DFT results

Compound, Space group, Case, Functional, Result
CaIr2In7, I4/mmm, -, r2SCAN, density of states at the Fermi level with spin-orbit coupling 0.52 per eV per atom
InAsO3, R3m, electrons, r²SCAN + spin-orbit coupling, S at carrier concentration 1e+18 cm⁻³ and T = 600 K -493 μV/K; S at carrier concentration 1e+19 cm⁻³ and T = 600 K -298 μV/K; S at carrier concentration 1e+20 cm⁻³ and T = 600 K -124 μV/K
Ba2NbO4, I4/mmm, (001) surface, r2SCAN, surface energy γ 0.49 J m-2
LiInO2, No. 141, -, SCAN+rVV10, atomic volume 10.7 A^3/atom